First-principles data

Crystal; Symmetry; Method; Result
Ni3Ge2; R-3m, #166; PET-OMat-S (machine-learned potential); "unit cell volume (hexagonal axes) 400.8 Å³; number of formula units Z 6"
RbCu6As2; I4/mmm, #139; DFT-r2SCAN; "conventional cell volume 310.7 Å³; number of atoms in the cell 18; volume per atom 17.26 Å³"